1. Ni9In2Co (space group P4/mmm, no. 123): GGA-PBEsol unit cell volume 141.5 Å³, number of formula units Z 1
2. Al2Ni7Ge2 (space group P-6m2, no. 187): AM05 volume of the conventional unit cell (Z = 1) 130.5 Å³
3. Sn2Sc (space group I41/amd, no. 141): r²SCAN conventional cell volume (Z = 8) 564.7 Å³
4. EuCuSb (space group P63/mmc): r²SCAN+rVV10 unit cell volume (Z = 2) 144.8 Å³, volume per atom 24.13 Å³
5. AgGeSiP3 (space group P1): r²SCAN unit cell volume (6 atoms) 120.6 Å³
6. C8H8N2Br2 (space group C2/m, no. 12): r²SCAN+rVV10 conventional cell volume (Z = 2) 465.2 Å³, volume per atom 11.63 Å³
7. NaK3C4N4 (space group Pm, no. 6): GGA-PBEsol conventional cell volume 421.9 Å³, number of formula units Z 1
8. ZnCd2Se2Te (space group P1, no. 1): GGA-PBEsol unit-cell volume 335.7 Å³, number of atoms in the cell 12
9. ScTa2Sn4 (space group I4/mmm): r²SCAN unit cell volume (14 atoms) 304.1 Å³, volume per atom 21.72 Å³
10. SnPdCu2 (space group P4/mmm, no. 123): r²SCAN cell volume 58.80 Å³, number of atoms in the cell 4
11. Cu3AlCo6W2 (space group I4mm, no. 107): PET-OMat-S (machine-learned potential) unit cell volume 288.8 Å³, number of formula units Z 2
12. IrOsThSiP (space group P4/nmm, no. 129): r²SCAN cell volume 171.7 Å³, number of formula units Z 2
13. CuIn4AlO8 (space group F-43m): r²SCAN unit cell volume 701.4 Å³, number of atoms in the cell 56
14. SnV16Si7O56 (space group R-3): r²SCAN volume of the conventional unit cell (hexagonal axes) 3286 Å³, number of formula units Z 3, volume per atom 13.69 Å³
15. NbTaN2 (space group Pmm2, no. 25): PET-MAD-S 1.6 (machine-learned potential) conventional cell volume 130.1 Å³, number of formula units Z 3, volume per atom 10.84 Å³
16. HfSiO4 (space group C2): GGA-PBE volume of the unit cell (24 atoms) 559.4 Å³